- monolayer HfSe2 on a Ru (0001) electrode: r²SCAN+rVV10 with HSE06 band edges (remark: this method failed a lab check: a barrier's change between two contacts, against spectra) Schottky barrier Φn 0.266 eV, Schottky barrier Φp 0.870 eV
- W (110) [Pm-3n] contact on cubic Sc2O3 (110): r²SCAN+rVV10 with HSE06 band edges (remark: this method failed a lab check: a barrier's change between two metals on one substrate) Schottky barrier Φn 1.54 eV, Schottky barrier Φp 4.14 eV
- PtAl2 on AlGaN2(0001): r²SCAN with HSE06 band edges (remark: this method failed its lab check) Schottky barrier Φn 1.55 eV, Schottky barrier Φp 2.64 eV
- Yb in contact with AlGaAs2 (001): r²SCAN with HSE06 band edges (remark: this method failed a lab check: a barrier's change between two contacts on one III–V crystal; this method failed a lab check: a barrier's change between two nitrides or other such compounds on Si or Ge) Schottky barrier Φn 0.138 eV, Schottky barrier Φp 1.60 eV
- H as an interstitial at the interface of PtSi(110) on Si0.5Ge0.5(111), 1.25×10¹⁴ per cm²: HSE06 (remark: another sort of site lies lower; the Fermi level reaches a band edge; an idealized interface; the same calculation in r2SCAN failed its lab check) electron injection barrier at the contact 0.99 eV, Schottky barrier height for holes -0.07 eV
- hexagonal AuSn (0001) contact on orthorhombic GdScO3 (110): r²SCAN+rVV10 with HSE06 band edges (remark: this method failed a lab check: a barrier's change between two metals on one substrate; 4f levels left out) Schottky barrier Φn 3.24 eV, Schottky barrier Φp 3.04 eV
- Sc3FeC4 in contact with ZnO (0001): r²SCAN with HSE06 band edges (remark: this method failed its lab check) Schottky barrier Φn 0.07 eV, Schottky barrier Φp 2.43 eV
- cubic ZrN (100) contact on tetragonal CaO2 (001): r²SCAN+rVV10 with HSE06 band edges (remark: this method failed a lab check: a barrier's change between two metals on one substrate) Schottky barrier Φn 4.43 eV, Schottky barrier Φp 0.68 eV